Calculated properties

Q: What does RPA@r2SCAN give for YScGe2 in Pm?
A: The formation energy referenced to the Cmcm phases of ScGe and YGe is 26.72 meV/atom.